Ni(H$_2$PO$_4$)$_2$·2H$_2$O (P2$_1$/c)
functional: r2SCAN+U+rVV10
mean Bader charge on nickel atoms: 1.45 e
mean Bader charge on hydrogen atoms: 0.66 e
mean Bader charge on phosphorus atoms: 3.88 e
mean Bader charge on oxygen atoms: -1.45 e

RuC$_4$O$_4$F$_6$ (P$\bar{1}$)
functional: r2SCAN+rVV10
mean Bader charge on ruthenium atoms: 1.24 e
mean Bader charge on carbon atoms: 1.85 e
mean Bader charge on oxygen atoms: -1.17 e
mean Bader charge on fluorine atoms: -0.66 e

CuFeBr4 (I-4)
functional: r2SCAN+U+rVV10
mean Bader charge on copper atoms: 0.61 e
mean Bader charge on iron atoms: 1.37 e
mean Bader charge on bromine atoms: -0.50 e

Pu$_2$ClF$_4$ (R$\bar{3}$m)
functional: r2SCAN+U
mean Bader charge on plutonium atoms: 2.02 e
mean Bader charge on chlorine atoms: -0.78 e
mean Bader charge on fluorine atoms: -0.81 e

SnNa$_2$GeO$_5$ (P4/nmm)
functional: r²SCAN
mean Bader charge on sodium atoms: 0.88 e
mean Bader charge on tin atoms: 2.47 e
mean Bader charge on germanium atoms: 2.47 e
mean Bader charge on oxygen atoms: -1.34 e

MgYB (Cmcm)
functional: r²SCAN
mean Bader charge on yttrium atoms: 1.42 e
mean Bader charge on magnesium atoms: -0.28 e
mean Bader charge on boron atoms: -1.13 e

Mo$_{16}$YO$_{44}$ (P1)
functional: r2SCAN+U
mean Bader charge on yttrium atoms: 2.39 e
mean Bader charge on molybdenum atoms: 2.71 e
mean Bader charge on oxygen atoms: -1.04 e

C$_{13}$H$_{14}$BrNO$_3$ (C2)
functional: r2SCAN+rVV10
mean Bader charge on carbon atoms: 0.31 e
mean Bader charge on hydrogen atoms: 0.07 e
mean Bader charge on oxygen atoms: -1.17 e
mean Bader charge on nitrogen atoms: -1.24 e
mean Bader charge on bromine atoms: -0.18 e

CdLi$_2$Cl$_4$ (Imma)
functional: r²SCAN
mean Bader charge on lithium atoms: 0.91 e
mean Bader charge on cadmium atoms: 1.23 e
mean Bader charge on chlorine atoms: -0.76 e

AgYTe$_2$ (C2)
functional: r2SCAN+rVV10
mean Bader charge on silver atoms: 0.18 e
mean Bader charge on yttrium atoms: 1.86 e
mean Bader charge on tellurium atoms: -1.02 e

PtIrCa$_6$ (P$\bar{3}$1c)
functional: r²SCAN
mean Bader charge on calcium atoms: 1.10 e
mean Bader charge on iridium atoms: -3.57 e
mean Bader charge on platinum atoms: -3.03 e

Fe$_4$MgSc (F$\bar{4}$3m)
functional: r²SCAN
mean Bader charge on scandium atoms: 1.45 e
mean Bader charge on magnesium atoms: 1.53 e
mean Bader charge on iron atoms: -0.75 e

CrP$_3$O$_9$ (chromium metaphosphate) (P2$_1$/c)
functional: r2SCAN+U
mean Bader charge on chromium atoms: 2.04 e
mean Bader charge on phosphorus atoms: 3.89 e
mean Bader charge on oxygen atoms: -1.52 e

Ag$_4$Mg$_8$La (I4/mmm)
functional: r²SCAN
mean Bader charge on lanthanum atoms: 1.11 e
mean Bader charge on magnesium atoms: 1.14 e
mean Bader charge on silver atoms: -2.49 e

PbFeO$_4$B (Pnma)
functional: r2SCAN+U
mean Bader charge on lead atoms: 1.39 e
mean Bader charge on iron atoms: 1.96 e
mean Bader charge on boron atoms: 2.40 e
mean Bader charge on oxygen atoms: -1.44 e

ZnMo (I4/mmm)
functional: r²SCAN
mean Bader charge on molybdenum atoms: 0.06 e
mean Bader charge on zinc atoms: -0.06 e